| crystal | symmetry | case | method | remark | result | experiment |
|---|---|---|---|---|---|---|
| lanthanum gold germanide LaAuGe | P63/mmc, #194 | - | DFT-r2SCAN | - | theoretical band gap including spin-orbit coupling 0.00 eV | - |
| sodium silver zirconium selenide NaAg3ZrSe4 | P-43m, #215 | - | MS1 | - | electron effective mass m* 0.28 m₀ | - |
| Mg6Rh2Ag | P-3m1 | - | DFT-r2SCAN | - | shear elastic modulus 26.9 GPa; elastic modulus (E) 72.4 GPa; Poisson's ratio σ 0.34; mass density 4.93 g/cm³; bulk modulus 77.2 GPa; Ranganathan–Ostoja-Starzewski anisotropy index 5.4 | - |
| manganese iron oxide MnFeO3 | Cc, #9 | - | r²SCAN+U | - | mass density 5.17 g/cm³; decomposition energy (negative if stable) 33 meV/atom | MnFeO3 (bixbyite, Ia-3): density = 4.945 g/cm³ |
| Mn3TeO8 | P1, #1 | - | r²SCAN+U | - | first-neighbor distance r(Mn–O) 1.85 angstrom; first-neighbor distance r(Te–O) 1.89 angstrom | - |
| TmOI (thulium oxyiodide) | P4/nmm, #129 | - | r²SCAN and r²SCAN+rVV10 | - | static relative permittivity 12.2 | - |
| Rh-Co-Sn compound Rh2CoSn | I4/mmm, #139 | - | DFT-r2SCAN | - | V_zz at the Rh nucleus 2.00 ×10²¹ V/m²; EFG asymmetry (Rh) 0.00; V_zz at the Co nucleus -0.96 ×10²¹ V/m²; EFG asymmetry (Co) 0.00; Co quadrupolar coupling constant C_Q (absolute value) 9.77 MHz; frequency of the uppermost Co NQR line 2.09 MHz | - |
| Ba-Ga-Bi compound BaGa2Bi2 | I4/mmm, #139 | - | r²SCAN+rVV10 | - | nearest-neighbour spacing d(Ga–Ga) 2.55 angstrom; first-neighbor distance r(Ga–Bi) 2.97 angstrom; first-neighbor distance r(Ba–Ga) 3.66 angstrom | - |
| La-Pd-Au-Sn compound LaPdAuSn | P-3m1, #164 | - | DFT-HSE06 | - | theoretical energy band gap 0.00 eV | - |
| Fr3Rb2AtO6 | C2/m, #12 | - | DFT-HSE06 | - | theoretical minimum direct band gap 2.38 eV; theoretical band gap including spin-orbit coupling 2.40 eV; theoretical smallest direct gap including spin–orbit coupling (SOC) 2.42 eV | - |
| Zn-Sn-Bi compound ZnSnBi2 | I-42d, #122 | - | DFT (LDA) | - | density of states N(E) averaged over approximately E_F ± 0.2 eV 0.108 states/eV per atom | - |
| Ba3Pa2PuAs6 | C2/m | - | DFT-HSE06 | - | theoretical energy band gap 0.00 eV | - |
| aluminum rhodium oxide Al3RhO6 | P21/c, #14 | - | r²SCAN+rVV10 | - | net magnetic moment μ 0.00 Bohr magnetons per atom | - |
| RhCo3P | Pm-3m | - | DFT-PBEsol | - | net magnetic moment μ 0.98 Bohr magnetons per atom | - |
| La2(N3)NF2 | C2/m, #12 | start: r²SCAN | G0W0@r²SCAN | - | lowest direct E_g^QP (G0W0 from r2SCAN) 3.94 eV; minimum direct gap minus fundamental gap from G0W0 on top of r2SCAN 0.00 eV | - |
| pyrochlore yttrium pyrogermanate | - | N-for-O substitution (N_{O}), 48f lattice site located at 0.42, 0.12, 0.12 | r²SCAN with HSE06 band edges | further charges may be stable | emission FWHM at 300 K for electron capture in charge state 0 0.70 eV | - |
| K3Ce2NpN6 | C2/m | - | DFT-r2SCAN | - | distance to the convex hull 23 meV/atom; cohesive energy 4.66 eV per atom; mass density 5.72 g/cm³; formation energy with SOC -1.058 eV per atom | - |
| AgSnSeF | P4/nmm, #129 | - | DFT-r2SCAN | - | 4d orbital population per Ag atom (occupied states) 9.8; occupied Ag 4d band center relative to the valence band maximum -4.09 eV; 5s orbital population per Sn atom (occupied states) 1.9; occupied Sn 5s band center relative to the valence band maximum -5.56 eV; 5p orbital population per Sn atom (occupied states) 1.0; occupied Sn 5p band center relative to the valence band maximum -4.35 eV | - |
| potassium sodium silicide K3NaSi4 | P21/c, #14 | - | DFT-r2SCAN | - | elastic stiffness C11 34.3 GPa; elastic stiffness C12 7.2 GPa; elastic stiffness C13 12.9 GPa; elastic stiffness C22 34.9 GPa; elastic stiffness C23 14.0 GPa; elastic stiffness C33 27.8 GPa | - |
| calcium palladium platinum antimonide Ca2PdPt3Sb4 | P-4m2, #115 | - | DFT-r2SCAN | - | interband contribution to ε_2 at 0.5 eV 63; interband contribution to ε_2 at 0.75 eV 43; interband contribution to ε_2 at 1 eV 27; interband contribution to ε_2 at 1.25 eV 23; interband contribution to ε_2 at 1.5 eV 19; interband contribution to ε_2 at 2 eV 8.6 | - |
| RbVP2S7 | C2, #5 | - | r²SCAN+rVV10 | - | V quadrupolar coupling constant C_Q (absolute value) 9.54 MHz; frequency of the uppermost V NQR line 2.03 MHz; V_zz at the P nucleus 3.31 ×10²¹ V/m²; EFG asymmetry (P) 0.31 | - |
| CaNiBN | P4/nmm, #129 | - | DFT-r2SCAN | - | first-neighbor distance r(B–N) 1.39 angstrom; first-neighbor distance r(Ni–B) 2.10 angstrom; first-neighbor distance r(Ca–N) 2.45 angstrom | - |
| B11 TiAg(001) surface | P4/nmm, #129 | - | DFT-r2SCAN | - | γ_surf 0.96 J m⁻² | - |
| thallium rhodium fluoride Tl2RhF5 | C2/c, #15 | - | DFT-r2SCAN | - | V_zz at the Tl nucleus 5.81 ×10²¹ V/m²; EFG asymmetry (Tl) 0.60; V_zz at the Rh nucleus 9.00 ×10²¹ V/m²; EFG asymmetry (Rh) 0.31 | - |